Crystal; Symmetry; System; Functional; Result
CdSn7O8; Pmm2; sheet, 1 layer; r2SCAN+rVV10; cleavage energy 0.57 J m⁻²
Mn₂Pd₄As; P-4m2; -; r²SCAN; net magnetic moment μ 0.00 μB per atom
Si7C; Amm2; -; GGA-PBEsol; frequency of the lowest Γ-point optical mode (negative values denote imaginary frequencies) 82.78 cm-1
Al₃As₂Sb; I-4m2; under 2 GPa; r²SCAN; "frequency of the lowest Γ-point optical mode (negative values denote imaginary frequencies) 75.23 cm-1; direction-averaged lattice contribution to the thermal conductivity at room temperature 48.16 W m-1 K-1; basal-plane (⊥ c) lattice thermal conductivity at room temperature 54.90 W m-1 K-1; κl,avg (300 K, no isotope scattering) 48.97 W m-1 K-1"
Zr2Rh3Cd; P-3m1; -; r²SCAN; "4d-projected local density of states at the Fermi level per eV per zirconium atom 0.68; 4d-projected local density of states at the Fermi level per eV per rhodium atom 0.68; 4d-projected local density of states at the Fermi level per eV per cadmium atom 0.017"
Ni₂MnGa; I4/mmm; -; r²SCAN; "4p-projected electron count per Ga site in the occupied bands 2.8; band center ε_4p − EF of occupied Ga states -4.08 eV"
ScVF₇; Cmcm; -; r2SCAN+U; net magnetic moment μ 0.00 μB per atom
AgBrCl; P2₁/m; uniaxial strain ε = +1% along [010]; r2SCAN+D3(BJ); frequency of the lowest Γ-point optical mode (negative values denote imaginary frequencies) 29.57 cm-1
CdGeAsP; I2₁2₁2₁; at T = 300 K; r²SCAN; "lattice thermal conductivity along the a axis within a single 100 nm grain 3.3 W m-1 K-1; b-axis κph within one 100 nm crystallite 3.4 W m-1 K-1; intragrain lattice thermal conductivity along c for a grain size of 100 nm 2.8 W m-1 K-1"
Ce₂NpN₂Se₂; C2/m; -; r²SCAN; "5d-projected electron count per Ce site in the occupied bands 1.4; band center ε_5d − EF of occupied Ce states -3.69 eV; 4f-projected electron count per Ce site in the occupied bands 1.2; band center ε_4f − EF of occupied Ce states -0.47 eV; 6d-projected electron count per Np site in the occupied bands 1.8; band center ε_6d − EF of occupied Np states -3.97 eV"
GaNbO₄ (gallium orthoniobate); I4₁md; -; r2SCAN shifted to the HSE06 gap; "RI at 589 nm (polarization ⊥ c) 2.24; index of refraction for c-polarized light (589 nm) 2.34"
C11H8FNO; P-1; -; r2SCAN+rVV10; "NN H–N separation 1.02 angstrom; NN C–H separation 1.08 angstrom; NN C–O separation 1.24 angstrom; NN C–N separation 1.34 angstrom; NN C–F separation 1.35 angstrom; smallest carbon–carbon separation d_min 1.38 angstrom"